DFT results

- tetragonal yttrium gallium oxide Y4Ga2O (#139): r²SCAN mean Bader basin volume (Y) 17.6 Å³, mean Bader basin volume (Ga) 39.0 Å³, mean Bader basin volume (O) 12.9 Å³
- monoclinic strontium indium chloride Sr3In2Cl8 (#12): r2SCAN+rVV10 mean Bader basin volume (Sr) 18.8 Å³, mean Bader basin volume (In) 33.1 Å³, mean Bader basin volume (Cl) 37.1 Å³
- InZrCl5 (C2/c): r2SCAN+rVV10 mean Bader basin volume (In) 30.3 Å³, mean Bader basin volume (Zr) 11.8 Å³, mean Bader basin volume (Cl) 30.7 Å³
- rhombohedral CN3Zr4 (#166): r²SCAN mean Bader basin volume (Zr) 11.5 Å³, mean Bader basin volume (C) 14.0 Å³, mean Bader basin volume (N) 12.9 Å³
- orthorhombic Y-Nb-Sn compound YNb6Sn6 (#71): r²SCAN mean Bader basin volume (Y) 16.6 Å³, mean Bader basin volume (Nb) 17.6 Å³, mean Bader basin volume (Sn) 25.9 Å³
- monoclinic calcium lanthanum platinum germanide CaLaPtGe2 (#12): r²SCAN mean Bader basin volume (Ca) 14.8 Å³, mean Bader basin volume (La) 22.4 Å³, mean Bader basin volume (Pt) 27.7 Å³, mean Bader basin volume (Ge) 26.8 Å³
- tetragonal lanthanum yttrium fluoride LaYF6 (#84): r²SCAN mean Bader basin volume (La) 18.4 Å³, mean Bader basin volume (Y) 11.7 Å³, mean Bader basin volume (F) 14.4 Å³
- tetragonal niobium tungsten silicide Nb4WSi3 (#140): r²SCAN mean Bader basin volume (Nb) 14.5 Å³, mean Bader basin volume (W) 16.7 Å³, mean Bader basin volume (Si) 16.8 Å³
- cubic calcium manganese gallium oxide CaMn3Ga4O12 (#204): r2SCAN+U mean Bader basin volume (Ca) 11.3 Å³, mean Bader basin volume (Mn) 8.6 Å³, mean Bader basin volume (Ga) 6.7 Å³, mean Bader basin volume (O) 11.3 Å³
- η-OZn3Zr3: r²SCAN mean Bader basin volume (Zr) 16.2 Å³, mean Bader basin volume (Zn) 17.1 Å³, mean Bader basin volume (O) 10.3 Å³
- Cr3Ru (P4/mmm): r²SCAN mean Bader basin volume (Cr) 11.5 Å³, mean Bader basin volume (Ru) 17.2 Å³
- orthorhombic BEuS4Sb (#62): r²SCAN mean Bader basin volume (Eu) 20.9 Å³, mean Bader basin volume (Sb) 25.1 Å³, mean Bader basin volume (B) 3.9 Å³, mean Bader basin volume (S) 28.2 Å³
- tetragonal Sc-Mg-Ru compound Sc4MgRu3 (#123): r²SCAN mean Bader basin volume (Sc) 11.2 Å³, mean Bader basin volume (Mg) 7.8 Å³, mean Bader basin volume (Ru) 29.2 Å³
- tetragonal strontium tin germanide Sr5SnGe2 (#140): r²SCAN mean Bader basin volume (Sr) 23.7 Å³, mean Bader basin volume (Sn) 71.6 Å³, mean Bader basin volume (Ge) 42.8 Å³
- rhombohedral yttrium iridium aluminum germanide YIrAl4Ge2 (#166): r²SCAN mean Bader basin volume (Y) 16.2 Å³, mean Bader basin volume (Ir) 39.7 Å³, mean Bader basin volume (Al) 7.5 Å³, mean Bader basin volume (Ge) 33.9 Å³
- K3Pd2H4 (Cmcm): r²SCAN mean Bader basin volume (K) 23.6 Å³, mean Bader basin volume (Pd) 27.8 Å³, mean Bader basin volume (H) 8.8 Å³
- monoclinic aluminum titanium chloride Al2TiCl8 (#14): r2SCAN+U+rVV10 mean Bader basin volume (Al) 4.6 Å³, mean Bader basin volume (Ti) 12.2 Å³, mean Bader basin volume (Cl) 32.6 Å³
- monoclinic rubidium actinium bismuth sulfide Rb3Ac2BiS6 (#12): r2SCAN+rVV10 mean Bader basin volume (Rb) 28.6 Å³, mean Bader basin volume (Bi) 23.1 Å³, mean Bader basin volume (Ac) 25.1 Å³, mean Bader basin volume (S) 35.6 Å³
- hexagonal Ca-Ag-Au-In compound Ca3Ag2AuIn3 (#189): r²SCAN mean Bader basin volume (Ca) 14.7 Å³, mean Bader basin volume (Ag) 31.1 Å³, mean Bader basin volume (Au) 28.0 Å³, mean Bader basin volume (In) 27.9 Å³
- Ba3Pd2Ag (R-3c): r²SCAN mean Bader basin volume (Ba) 31.8 Å³, mean Bader basin volume (Pd) 34.1 Å³, mean Bader basin volume (Ag) 33.5 Å³
- Sr2Pd4SnSi3 (P-4m2): r²SCAN mean Bader basin volume (Sr) 17.7 Å³, mean Bader basin volume (Pd) 21.8 Å³, mean Bader basin volume (Sn) 21.1 Å³, mean Bader basin volume (Si) 17.5 Å³
- monoclinic Zn-In compound Zn5In (#12): r²SCAN mean Bader basin volume (Zn) 16.1 Å³, mean Bader basin volume (In) 22.5 Å³
- La5RhSi2 (Pnma): r²SCAN mean Bader basin volume (La) 25.8 Å³, mean Bader basin volume (Rh) 31.6 Å³, mean Bader basin volume (Si) 35.2 Å³
- monoclinic CFe2Sc2Si2 (#12): r²SCAN mean Bader basin volume (Sc) 10.6 Å³, mean Bader basin volume (Fe) 13.3 Å³, mean Bader basin volume (Si) 17.5 Å³, mean Bader basin volume (C) 12.5 Å³